Simulation summary

rhombohedral mercury(II) cyanamide (space group No. 166) by GGA-PBEsol → lowest optical phonon at the zone centre (negative if imaginary) 132.6 cm⁻¹